DFT results

According to r²SCAN+rVV10, Br$_{5}$CdK$_{3}$ in #140 has a convex hull distance ΔE$_{hull}$ of 47 meV per atom, a cohesion energy of 2.92 eV/atom and a theoretical density of 3.59 g cm⁻³. According to r²SCAN, BiLi$_{6}$P in #166 has a convex hull distance ΔE$_{hull}$ of 60 meV per atom, a cohesion energy of 2.55 eV/atom, a theoretical density of 3.66 g cm⁻³ and a formation energy per atom including spin-orbit coupling of -0.643 eV/atom. At the r²SCAN+rVV10 level, Cs3TlCa2Br9 in P-3m1 shows a convex hull distance ΔE$_{hull}$ of 51 meV per atom, a cohesion energy of 3.38 eV/atom, a theoretical density of 4.18 g cm⁻³ and a formation energy per atom including spin-orbit coupling of -1.876 eV/atom. According to r²SCAN+rVV10, BeCs$_{4}$H$_{6}$ in #8 has a convex hull distance ΔE$_{hull}$ of 60 meV per atom, a cohesion energy of 2.22 eV/atom and a theoretical density of 3.40 g cm⁻³. According to r²SCAN, Eu$_{6}$H$_{26}$Mg$_{7}$ in #12 has a convex hull distance ΔE$_{hull}$ of 11 meV per atom, a cohesion energy of 2.66 eV/atom and a theoretical density of 4.16 g cm⁻³. At the r²SCAN+U+rVV10 level, FeHBr4 in Cc shows a convex hull distance ΔE$_{hull}$ of 76 meV per atom and a theoretical density of 3.62 g cm⁻³. At the r²SCAN+rVV10 level, NaCa2PuTe4 in P2/m shows a convex hull distance ΔE$_{hull}$ of 26 meV per atom, a cohesion energy of 4.03 eV/atom, a theoretical density of 5.57 g cm⁻³ and a formation energy per atom including spin-orbit coupling of -1.603 eV/atom. At the r²SCAN+rVV10 level, C$_{5}$H$_{4}$Cl$_{2}$N$_{2}$O in #33 shows a convex hull distance ΔE$_{hull}$ of 336 meV per atom, a cohesion energy of 4.64 eV/atom and a theoretical density of 1.78 g cm⁻³. At the r²SCAN level, Cs$_{3}$Nb$_{5}$O$_{14}$ in #157 shows a convex hull distance ΔE$_{hull}$ of 68 meV per atom, a cohesion energy of 6.11 eV/atom and a theoretical density of 4.25 g cm⁻³. According to r²SCAN+rVV10, C$_{13}$H$_{19}$Cl$_{2}$NO in #2 has a convex hull distance ΔE$_{hull}$ of 141 meV per atom, a cohesion energy of 4.52 eV/atom and a theoretical density of 1.37 g cm⁻³. According to r²SCAN+rVV10, Se$_{3}$Sn$_{2}$Sr in #164 has a convex hull distance ΔE$_{hull}$ of 71 meV per atom, a cohesion energy of 3.87 eV/atom, a theoretical density of 5.48 g cm⁻³ and a formation energy per atom including spin-orbit coupling of -1.034 eV/atom. At the r²SCAN+rVV10 level, Br$_{4}$Cl$_{2}$Cs$_{2}$Se in #139 shows a convex hull distance ΔE$_{hull}$ of 4 meV per atom, a cohesion energy of 2.64 eV/atom and a theoretical density of 4.17 g cm⁻³. At the r²SCAN+rVV10 level, Nb3SeICl6 in P3m1 shows a convex hull distance ΔE$_{hull}$ of 7 meV per atom, a cohesion energy of 4.43 eV/atom, a theoretical density of 4.34 g cm⁻³ and a formation energy per atom including spin-orbit coupling of -1.484 eV/atom. At the r²SCAN+rVV10 level, Np$_{3}$Pb$_{2}$S$_{8}$ in #12 shows a convex hull distance ΔE$_{hull}$ of 95 meV per atom, a cohesion energy of 4.90 eV/atom, a theoretical density of 6.25 g cm⁻³ and a formation energy per atom including spin-orbit coupling of -1.349 eV/atom. According to r²SCAN, IrRb$_{3}$Rh$_{2}$Se$_{6}$ in #12 has a convex hull distance ΔE$_{hull}$ of 0.0 meV per atom, a cohesion energy of 3.76 eV/atom, a theoretical density of 6.48 g cm⁻³ and a formation energy per atom including spin-orbit coupling of -0.805 eV/atom. At the r²SCAN+rVV10 level, C₄H₅DyN₂O₇S in No. 14 (remark: 4f levels left out) shows a convex hull distance ΔE$_{hull}$ of 92 meV per atom and a theoretical density of 3.18 g cm⁻³.